Simulation summary

scheelite-type AgTcO4 / r2SCAN shifted to the HSE06 gap / refractive index n (λ → ∞) 2.40 / high-frequency dielectric constant 5.77 / n(589 nm) 2.58 / birefringence in the long-wavelength limit 0.076 / double refraction for 589 nm light 0.117 / ν_d 8.7
tetragonal PbSi5C6 in P-4m2, #115 / HSE06 / calculated minimum direct band gap 1.716 eV
BaZrO3 in I4/mcm / r2SCAN / high-frequency dielectric constant 4.49 / ε_ionic 48.8 / refractive index n 2.12 / n_max − n_min 0.001 / reflectivity below the band gap 0.129 / high-frequency polarizability α_∞ 9.54 Å³ per formula unit; vs lab value: BaZrO3 (Pm-3m): electronic permittivity 4
LaRh3Sn2 in P6/mmm / r2SCAN / spectral width of the hyperbolic regime 0.00 eV / average interband dielectric loss factor ε″ over the 800–2500 nm band 31
tetragonal Sc4MgZn5 in P4/mmm, #123 / r2SCAN / K_0 76 GPa
triclinic Sr2MnN3 in P-1, #2 / r2SCAN / main component V_zz of the EFG tensor at Mn -4.08 ×10²¹ V/m² / electric field gradient asymmetry η at the manganese nucleus 0.60 / magnitude of the Mn quadrupole coupling constant 32.5 MHz / Mn NQR frequency ν_NQR (highest line) 9.21 MHz
monoclinic TbBiI6 in C2, #5 / r2SCAN+rVV10 (remark: 4f levels left out) / E_hull 4 meV atom⁻¹ / mass density 5.45 g cm⁻³ / DFT+SOC formation energy -1.017 eV atom⁻¹
hexagonal Hf2RuAl3 in P63/mmc, #194 / r2SCAN / enthalpy of formation -0.65 eV atom⁻¹
rhombohedral NaTlBa2Br6 in R3, #146 / HSE06 / calculated minimum direct band gap 5.011 eV
monoclinic La4RuSi in C2/c, #15 / r2SCAN / La 5d orbital occupancy per atom 2.2 / normalized first moment of the occupied La 5d projected density of states about E_F -1.62 eV / La 4f orbital occupancy per atom 0.2 / normalized first moment of the occupied La 4f projected density of states about E_F -1.41 eV / Ru 4d orbital occupancy per atom 7.3 / normalized first moment of the occupied Ru 4d projected density of states about E_F -2.12 eV
monoclinic InCrBr3 in P21/c, #14 / r2SCAN+U+rVV10 / bulk/shear modulus ratio 1.90 / longitudinal wave speed c_L 2.63 km s⁻¹ / speed of sound (transverse waves) 1.46 km s⁻¹ / Debye sound velocity v_D 1.63 km s⁻¹ / Debye temperature 159 K / minimal lattice thermal conductivity (k_min) 0.33 W/m-K
trigonal Hf2N2S in P-3m1, #164 / r2SCAN / highest LO frequency of the IR-active modes 696 cm^-1
triclinic RbCoMnCl6 in P1, #1 / r2SCAN+U+rVV10 / spacing between the uppermost valence band and the next one of like spin 0.22 eV
monoclinic Tl2Hg3F8 in C2/m, #12 / r2SCAN / conduction-band density-of-states effective mass 0.72 m_e / N_c at 300 K 1.5e+19 cm^-3 / energy of the next conduction band above the lowest one 1.86 eV / effective mass of holes 4.1 m_e / effective hole mass for density of states calculations 11 m_e / valence-band effective DOS at 300 K 8.7e+20 cm^-3
triclinic KGd(SO4)2 in P-1, #2 / r2SCAN / J_s 0.50 T
trigonal KAgTeF6 in P3, #143 / r2SCAN / E_hull 49 meV atom⁻¹ / cohesive energy E_c 3.46 eV atom⁻¹ / mass density 4.60 g cm⁻³ / DFT+SOC formation energy -2.202 eV atom⁻¹
orthorhombic Ba2CdBiSb in Cmc21, #36 / r2SCAN+rVV10 / Bi 6p orbital occupancy per atom 4.8 / normalized first moment of the occupied Bi 6p projected density of states about the VBM -1.37 eV / Sb 5s orbital occupancy per atom 1.8 / normalized first moment of the occupied Sb 5s projected density of states about the VBM -8.60 eV / Sb 5p orbital occupancy per atom 4.8 / normalized first moment of the occupied Sb 5p projected density of states about the VBM -1.60 eV
rhombohedral Li(O2)4 in R-3m, #166 / HSE06 / maximum absolute local magnetic moment on O (atomic-sphere integration) 0.54 μB
triclinic Na2CeCuF8 in P-1, #2 / r2SCAN / valence-band effective DOS at 300 K 5.9e+20 cm^-3 / spacing between the uppermost valence band and the next one of like spin 0.33 eV / energy separation between the spin-up and spin-down valence-band maxima 0.14 eV
orthorhombic YPS in Pnma, #62 / r2SCAN / frequency ω of the strongest infrared-active mode 250 cm^-1 / I_IR of the strongest band 356 km/mol / sum of infrared (IR) band intensities 1176 km/mol / highest LO frequency of the IR-active modes 393 cm^-1
BeO (11-20) deposited on GeS (100), fit 2 / r2SCAN+rVV10 with HSE06 band edges / VBO (BeO − GeS) -3.32 eV / CBO (BeO − GeS) 4.58 eV
IrCuGa3 in C2/m / r2SCAN / ħω_p 4.40 eV / rms electron group velocity at E_F 6.86 ×10⁵ m/s / product of resistivity and mean free path 18.1 ×10⁻¹⁶ Ω m² / smallest principal plasma frequency 3.56 eV / largest intraband plasma frequency 5.16 eV / resistivity × MFP along the best axis 13.5 ×10⁻¹⁶ Ω m²
tetragonal CuMnTeO6 in P42nm, #102 / r2SCAN / net magnetization 0.22 μB per atom
monoclinic Ca2AgGaN in P21/m, #11 / r2SCAN / enthalpy of formation -0.62 eV atom⁻¹
tetragonal Ac2FeCrO6 in P4/mmm, #123 / HSE06 / maximum absolute local magnetic moment on Fe (atomic-sphere integration) 3.97 μB / maximum absolute local magnetic moment on Cr (atomic-sphere integration) 2.39 μB
triclinic ZnNiP2O7 in P-1, #2, evaluated at temperature T = 600 K / r2SCAN+U / lattice thermal conductivity 2.3 W/m-K / κ_lat without phonon-isotope scattering 2.3 W/m-K / phonon thermal conductivity for a grain size of 100 nm 1.9 W/m-K / thermal diffusivity due to phonons 0.67 mm²/s / C_V/V 3.37 MJ/(m³ K) / heat-capacity-weighted anharmonic phonon linewidth as a percentage of frequency 4.6
Y3SbP2 in P-3m1 / r2SCAN (remark: metallic, and in good metals electrons carry most of the heat) / bulk/shear modulus ratio 1.55 / longitudinal wave speed c_L 5.48 km s⁻¹ / speed of sound (transverse waves) 3.22 km s⁻¹ / Debye sound velocity v_D 3.57 km s⁻¹ / Debye temperature 364 K / minimal lattice thermal conductivity (k_min) 0.78 W/m-K
HfZrS3Te in P3m1 / r2SCAN+rVV10 / softest optical mode frequency at q = 0 (negative if unstable) 20.01 cm^-1
LaPtGe in I41md / r2SCAN / magnitude of the Ge quadrupole coupling constant 13.3 MHz / Ge NQR frequency ν_NQR (highest line) 2.21 MHz
trigonal AlCrWO6 in P-31c, #163 / r2SCAN+U / enthalpy of formation -2.50 eV atom⁻¹
ZnAs2O4 in P21/c, Ge on As's site, site 4e at 0.01 0.73 0.09, in the growth that favours it most / r2SCAN+rVV10 with HSE06 band edges / formation energy E_f of the defect with charge +1 for a Fermi level at the top of the valence band -0.01 eV / formation energy E_f of the defect with charge 0 for a Fermi level at the top of the valence band 2.01 eV / formation energy E_f of the defect with charge -1 for a Fermi level at the top of the valence band 4.06 eV
Pt(111) on BiOCl(001) (matlockite structure) / r2SCAN+rVV10 (remark: this method failed a lab check: a work of adhesion's change between two substrates) / ideal work of separation 0.490 J/m^2 / work of adhesion W_ad (at most 2γ_metal) 0.487 J/m^2